Simulation summary

Compound & Symmetry & Functional & Result \\
\hline
UPH & P-6m2 & r2SCAN & interband ε2 (0.5 eV) 14; interband ε2 (0.75 eV) 10; interband ε2 (1 eV) 8.1; interband ε2 (1.25 eV) 8.5; interband ε2 (1.5 eV) 7.6; interband ε2 (2 eV) 13 \\
Ag2Zn8Al & C2/m & r2SCAN & interband ε2 (0.5 eV) 158; interband ε2 (0.75 eV) 108; interband ε2 (1 eV) 61; interband ε2 (1.25 eV) 40; interband ε2 (1.5 eV) 29; interband ε2 (2 eV) 15 \\
Li$_{4}$RuPdGa$_{2}$ & P-4m2, tetragonal & r2SCAN & interband ε2 (3 eV) 8.2; interband ε2 (5 eV) 2.5 \\
IrPtZnGa & Pmmm, orthorhombic & r2SCAN & interband ε2 (3 eV) 12; interband ε2 (5 eV) 6.5 \\